| compound | space group | theory | volume [Å³ per atom] |
|---|---|---|---|
| CrRuSi2 | P2_1 | r2SCAN | 12.7 |